compound & symmetry & method & result \\
\hline
Al$_3$Ba$_2$Si & #187 & PET-OMAD-S (machine-learned potential) & formation energy -0.27 eV/atom \\
Zn$_4$Pd$_3$Mg$_2$ & #12 & DFT (r2SCAN) & interband ε2 (0.5 eV) 94; interband ε2 (0.75 eV) 45; interband ε2 (1 eV) 29; interband ε2 (1.25 eV) 21; interband ε2 (1.5 eV) 18; interband ε2 (2 eV) 11 \\